{"formula": "RbGaI₃", "sg": "P2₁/c", "xc": "r²SCAN", "cell volume [Å³]": 902.8, "number of formula units Z": 4}
{"formula": "La₂Sc₃LuO₉", "sg": "P3m1", "xc": "PBEsol", "cell volume [Å³]": 192.7, "number of atoms in the cell": 15}